Computed values

calcium silicofluoride [R-3, rhombohedral]
functional: r2SCAN meta-GGA
crystal density: 2.80 g/cc
energy relative to competing phases: -65 meV atom⁻¹
E_coh: 5.27 eV atom⁻¹
experiment: CaSiF6 (tetragonal): density = 2.662 g/cm³

AlYN2 [P3m1, trigonal], -1.5% biaxial strain parallel to (0001)
functional: MACE-MPA-0+D3(BJ) (machine-learned potential)
atomic volume: 13.9 Å^3/atom

InMnCu2 [Fm-3m, cubic]
functional: r2SCAN meta-GGA
net spin moment: 1.00 Bohr magnetons per atom
experiment: saturation moment per atom = 1 μB

AlSrSiH [P3m1, trigonal]
functional: r2SCAN+rVV10
atomic volume: 18.9 Å^3/atom